Computed values

r²SCAN gives KCu2NbS4 (Ama2, no. 40) a theoretical smallest direct gap of 1.98 eV.
PBE predicts that Si2C2O (R-3m) has a theoretical smallest direct gap of 2.25 eV.
HSE06 predicts that ordered HfI0.5Br1.5 (Pmn2_1, no. 31) has a theoretical smallest direct gap of 1.10 eV.
r2SCANh gives LaScSe3 (Pnma, no. 62) a theoretical smallest direct gap of 0.71 eV, a crystal density of 5.67 g/cc and an energy above the lowest-energy combination of other phases of 32 meV/atom.
HSE06 predicts that Hg3BeTe2Cl4 (P3m1) has a theoretical smallest direct gap of 4.01 eV.
HSE06 predicts that Hg2SbF7 (C2/m) has a theoretical smallest direct gap of 2.73 eV.
HSE06 predicts that ordered WTe1.5S0.5 (Cm, no. 8) has a theoretical smallest direct gap of 1.38 eV.
HSE06 predicts that MnS (P63/mmc) has a theoretical smallest direct gap of 2.98 eV.